First-principles data

r²SCAN+U run on Sr2Co(SeO3)3 (P-1, triclinic) finished: largest phonon frequency in the Brillouin zone = 849 cm^-1, maximum ωLO(Γ) = 846 cm^-1, phonon band center = 330 cm^-1, Debye characteristic temperature from the first moment of the phonon spectrum = 633 K, largest phonon band gap = 183 cm^-1, zero-point energy = 61.4 meV/atom
r2SCAN meta-GGA run on BaMgSn (P63/mmc) finished: mean atoms-in-molecules (AIM) basin volume for Ba = 32.2 Å³, mean atoms-in-molecules (AIM) basin volume for Mg = 12.1 Å³, mean atoms-in-molecules (AIM) basin volume for Sn = 62.1 Å³
r2SCAN meta-GGA run on Sc4GaSnC2 (P-6m2, hexagonal) finished: volume-normalized absorption cross section of a small nanosphere in water (400–700 nm) = 20 μm²/μm³, volume-normalized absorption cross section of a small nanosphere in water (700–1350 nm) = 5.6 μm²/μm³
r²SCAN and r²SCAN+rVV10 run on Cs2AgNbSe4 (Fddd) finished: largest ωLO among the polar modes = 323 cm^-1
HSEsol run on BaBiScHfS6 (Pc, monoclinic) finished: magnetization M = 0.00 μ_B/atom
r²SCAN+rVV10 with HSE06 band edges run on ScVO4(101) [I41/amd] with a Cu3Al(100) [Pmmn] overlayer (remark: this method failed a lab check: a barrier's change between two metals on one substrate) finished: ΦBn = 0.47 eV, ΦBp = 3.66 eV
r2SCAN meta-GGA run on Zr2AlC (R-3m) finished: a-axis plasma energy = 4.6 eV, c-axis plasma frequency = 2.3 eV
r²SCAN with independent particles and HSE06's gap run on Mo2Te3Se (P3m1, trigonal) finished: difference in optical absorption threshold between polarizations = 0.15 eV, ion-clamped dielectric constant within the independent-particle approximation (IPA) = 15.23, maximum theoretical power conversion efficiency (PCE) of a solar absorber layer 500 nm thick = 20.7 %, linear absorption coefficient at a wavelength of 589 nm = 29.80 per μm
r²SCAN+rVV10 run on VSbS4 (C2/m, monoclinic) finished: C46 = -18.4 GPa
HSE06 hybrid DFT run on BaP3NO11 (P21/c) finished: calculated Eg = 5.00 eV
r²SCAN with HSE06 band edges run on SrGaTaO5 (C2/c), Ti on Ta's site finished: emission linewidth at 300 K for electron capture by the 0 charge state = 0.70 eV
r2SCAN meta-GGA run on NaHgF3 (P213, cubic) finished: E_hull = 20 meV/atom, E_coh per atom = 2.96 eV atom⁻¹, calculated density = 6.11 g/cm³, formation energy with SOC = -2.117 eV atom⁻¹
r²SCAN+rVV10 run on Pm-3m LuPd(111) on Fm-3m Co(111) finished: work of separation = 3.16 J/m^2, shortest nearest-neighbour distance across the interface = 2.54 Å, Φ(LuPd) − Φ(Co) = -1.26 eV
r²SCAN+rVV10 run on Ca2InSbAs (P21/m) (remark: metallic, and in good metals electrons carry most of the heat) finished: K/μ = 1.75, longitudinal sound velocity vL = 4.28 km s⁻¹, S-wave velocity VS = 2.44 km s⁻¹, average sound velocity = 2.71 km s⁻¹, Debye temperature θD = 268 K, lower limit of lattice thermal conductivity = 0.56 W m-1 K-1
r2SCAN meta-GGA run on NbV2P (P42/n, tetragonal) finished: magnetization M = 0.00 μ_B/atom
r2SCAN meta-GGA run on KCu4S3 (P4/mmm, tetragonal) finished: formation energy = -0.52 eV atom⁻¹
r²SCAN+rVV10 run on CdBe4Te5 (P-4m2, tetragonal) finished: formation energy = -0.44 eV atom⁻¹
r2SCAN meta-GGA run on Ca2Mg4Zn (R-3m, rhombohedral) finished: average volume per atom = 25.3 Å³ per atom
r²SCAN + SOC run on BaCuTeF (P4/nmm, tetragonal), electron transport finished: 300 K Seebeck coefficient when doped to 1e+18 carriers per cubic centimeter = -387 uV/K, 300 K Seebeck coefficient when doped to 1e+19 carriers per cubic centimeter = -198 uV/K, 300 K Seebeck coefficient when doped to 1e+20 carriers per cubic centimeter = -63 uV/K
r2SCAN meta-GGA run on YNiGa4 (Cmcm, orthorhombic) finished: plasma frequency = 4.78 eV, √⟨v_F²⟩ = 7.01 ×10⁵ m/s, ρλ = 16.3 ×10⁻¹⁶ Ω m², minimum plasma frequency = 3.60 eV, highest plasma frequency ωp in any direction = 5.45 eV, ρλ along the most favorable axis = 13.3 ×10⁻¹⁶ Ω m²
r²SCAN+U run on Co3O2(BO3) (Pbam, orthorhombic) finished: G = 77 GPa, modulus of elasticity in tension = 204 GPa
r²SCAN+U run on K2PaV2O7 (C2/m, monoclinic) finished: electron band mass = 4.20 mₑ
SevenNet-0 (machine-learned potential) run on ZrRuNiSi2 (I-4m2, tetragonal) finished: lowest q = 0 optical phonon frequency ν_opt (minus sign if imaginary) = 114.5 cm^-1
r²SCAN + SOC run on SrGeTeO6 (P312, trigonal), p-type carriers (remark: The holes are so heavy that they may hop rather than move in bands, which the calculation assumes) finished: 300 K Seebeck coefficient when doped to 1e+18 carriers per cubic centimeter = 825 uV/K, 300 K Seebeck coefficient when doped to 1e+19 carriers per cubic centimeter = 627 uV/K, 300 K Seebeck coefficient when doped to 1e+20 carriers per cubic centimeter = 428 uV/K, 300 K Seebeck coefficient when doped to 1e+21 carriers per cubic centimeter = 229 uV/K